Simulation summary

- SrGaF<sub>5</sub> (No. 71): DFT-PBEsol volume 16.0 Å³/atom
- GdIrH<sub>3</sub> (No. 63): DFT-r2SCAN sizes of spin moments (with spin-orbit coupling, Gd) 6.88 μB, net spin moment (with spin-orbit coupling) 7.08 μB per formula unit
- LaAsS (No. 62), mobile holes (h⁺): HSE06+SOC highest power factor over relaxation time (300 K) 8.9 ×10¹⁰ W/(m K² s), highest power factor over relaxation time (600 K) 16 ×10¹⁰ W/(m K² s), highest power factor over relaxation time (900 K) 27 ×10¹⁰ W/(m K² s)
- Cs<sub>4</sub>RbPu<sub>3</sub>O<sub>12</sub> (No. 139): DFT-r2SCAN magnetisation 0.097 T
- BaSnO<sub>3</sub> (100) (Pm-3m)/GaAs (100) (F-43m) interface, coincidence cell 2: r2SCAN+rVV10 work of separation 1.38 J/m², shortest distance across 1.87 Å, interface dipole 0.168 eV
- CoMoF<sub>6</sub> (No. 148): DFT-PBEsol (remark: not the ground state; without LO-TO splitting) highest zone-center phonon frequency 533 cm-1
- CaIr2SiPb (I4mm), on the lattice of CaIr2SiGe: DFT-HSE06 lowest optical phonon at the zone centre (negative if imaginary) 106.9 cm⁻¹
- amorphous H<sub>48</sub>N<sub>22</sub>Si<sub>30</sub> (2.353 g/cm3): r2SCAN+rVV10 (remark: a learned potential made the glass; the glass is under strong stress) pressure 10.9 GPa